Simulation summary

Compound; Symmetry; Method; Result
Ti₄ZnSiC₂; P6̄m2; PET-OMat-S (machine-learned potential); "cell volume 107.4 Å³; number of formula units Z 1; volume per atom 13.42 Å³"
MoRu₂Ni₂; I4mm; r²SCAN; volume of the unit cell (10 atoms) 127.4 Å³
AgIr2Cu21; P2/m; HSE12; "unit cell volume 299.4 Å³; number of atoms in the cell 24; volume per atom 12.47 Å³"
FeNiAl₂; P4/mmm; r²SCAN; "cell volume (Z = 1) 47.56 Å³; volume per atom 11.89 Å³"
ScTiTaO₆; P4₂nm; r²SCAN; "unit cell volume 204.1 Å³; number of formula units Z 2; volume per atom 11.34 Å³"
Al₂LaCu; F4̄3m; LAK; unit-cell volume (Z = 4) 329.2 Å³
HfZr₄Cu; P4/mmm; r²SCAN; "unit cell volume 126.9 Å³; number of atoms in the cell 6"
ordered Sn₀.₂₅Si₀.₆₂₅Ge₀.₁₂₅; Pm; GFN1-xTB (tight binding); "volume of the unit cell 195.8 Å³; number of atoms in the cell 8; volume per atom 24.47 Å³"